Computed values

We ran r2SCAN+SOC on Ba5OS4 in I4 and found that its spin splitting ΔEVB is 0.00 meV and its spin splitting of the conduction band is 0.00 meV.

We ran r²SCAN on ScAuBa₂O₆ in Fm-3m and found that its CBM effective mass is 0.62 m₀.

When Nb₅Hf₂ in R-3m is calculated with r2SCAN+SOC, the DOS within ~0.2 eV of EF is 1.388 states/eV per atom.

When gadolinium ditelluride in P4/nmm (+1% [001] uniaxial strain) is calculated with PBEsol, the magnetic moment is 2.30 μB/atom.